Task: estimate the PBE result for bcc tantalum.
Answer: conventional cell volume (2 atoms) 36.62 Å³

Q: What does PBEsol give for SrP in C2/m?
A: The unit-cell volume (Z = 8) is 480.8 Å³.

Task: estimate the LDA result for Sb2Te3 in R-3m.
Answer: volume of the unit cell (hexagonal axes, 15 atoms) 470.3 Å³

Task: estimate the r2SCAN result for WTaO4 in P-421m.
Answer: volume of the conventional unit cell 137.5 Å³ and number of formula units Z 2

Q: What does r2SCAN give for PdHf5Sb3 in P63/mcm?
A: The volume of the unit cell is 369.2 Å³ and the number of formula units Z is 2.

Task: estimate the r2SCAN result for E-phase NiTiSi.
Answer: conventional cell volume (Z = 4) 155.3 Å³

Q: What does PBE give for KNi2Hg9 in P6/mmm?
A: The unit-cell volume (12 atoms) is 300.4 Å³ and the volume per atom is 25.03 Å³.

Task: estimate the MS1 result for Be2Ag4SiGeTe8 in Amm2.
Answer: unit cell volume 900.0 Å³, number of formula units Z 2 and volume per atom 28.12 Å³

Task: estimate the r2SCAN result for Bi5Lu3Ba7O24 in P21/m.
Answer: unit-cell volume (Z = 2) 1224 Å³

Q: What does PBE give for Pt3La4Ge2Te2 in Imm2?
A: The volume of the unit cell (22 atoms) is 572.4 Å³.

Q: What does r2SCAN give for Sr3SeTe2 in Immm?
A: The cell volume (12 atoms) is 424.7 Å³.

Q: What does optB88-vdW give for Pd4NiCoFe2P4 in I-42m?
A: The unit cell volume is 309.4 Å³ and the number of formula units Z is 2.

Task: estimate the r2SCAN result for Au3Pd5 in C222.
Answer: volume of the unit cell (16 atoms) 254.1 Å³

Q: What does rVV10 give for HfTiCAs in P-6m2?
A: The volume of the unit cell (Z = 2) is 120.2 Å³ and the volume per atom is 15.03 Å³.

Task: estimate the LDA result for Al4C2Ge in R3m.
Answer: unit cell volume (hexagonal axes) 289.2 Å³ and number of formula units Z 3

Task: estimate the PBE result for Cs2LiInCl6 in R-3m.
Answer: unit cell volume (hexagonal axes) 1802 Å³ and number of atoms in the cell 60

Task: estimate the MACE-MPA-0 (machine-learned potential) result for CoTa in P-6m2.
Answer: unit cell volume 29.26 Å³ and number of formula units Z 1

Q: What does MACE-MPA-0 (machine-learned potential) give for MoWGe2Si2 in P4/mmm?
A: The cell volume V is 87.22 Å³, the number of atoms in the cell is 6 and the volume per atom is 14.54 Å³.

Task: estimate the HSE06 result for Ba2Rh4Ge2AsP in Amm2.
Answer: unit cell volume 420.0 Å³ and number of atoms in the cell 20

Task: estimate the r2SCAN result for Mo2RuNi in Cmmm.
Answer: cell volume V 110.4 Å³, number of formula units Z 2 and volume per atom 13.80 Å³

Q: What does OFR2 give for IrBa in R-3m?
A: The unit cell volume (hexagonal axes) is 437.7 Å³ and the number of atoms in the cell is 12.

Q: What does vdW-DF-C09 give for Nb7TiN8 in Pmmm?
A: The unit-cell volume is 167.7 Å³ and the number of formula units Z is 1.

Task: estimate the LDA result for PdTi3 in Pm-3n.
Answer: unit cell volume 120.8 Å³ and number of atoms in the cell 8

Task: estimate the HSE06 result for Zn2InMgCa in F222.
Answer: cell volume V 454.8 Å³ and number of atoms in the cell 20

Q: What does PBEsol give for NiPt2PdGe2 in P3m1?
A: The unit cell volume (6 atoms) is 88.39 Å³ and the volume per atom is 14.73 Å³.

Q: What does PBEsol give for ZrNbN2 in P-6m2?
A: The volume of the unit cell is 44.16 Å³ and the number of formula units Z is 1.

Q: What does HISS give for Ag2Nb3 in Fmmm?
A: The unit cell volume is 352.3 Å³, the number of formula units Z is 4 and the volume per atom is 17.62 Å³.

Q: What does r²SCAN+rVV10 give for C20H44N4NiO4P2S4 in P-1?
A: The unit cell volume (Z = 1) is 777.4 Å³.

Q: What does r2SCAN give for AlMo4Ti in C2/m?
A: The conventional cell volume is 187.5 Å³, the number of atoms in the cell is 12 and the volume per atom is 15.63 Å³.

Task: estimate the SCAN+rVV10 result for Mg3SOSe in Cc.
Answer: unit cell volume (24 atoms) 456.3 Å³ and volume per atom 19.01 Å³

Q: What does r2SCAN give for Ga3Nb4Ti2C3 in C2/c?
A: The unit cell volume is 677.3 Å³ and the number of formula units Z is 4.

Q: What does r²SCAN+rVV10 give for galena (PbS) in Fm-3m?
A: The cell volume is 209.8 Å³, the number of atoms in the cell is 8 and the volume per atom is 26.22 Å³.